Simulation summary

Compound & Space group & Method & Cell volume (14 atoms) [Å³] \\
\hline
Fe$_{3}$Si$_{4}$ & C2/m, #12 & DFT-PBEsol & 173.0 \\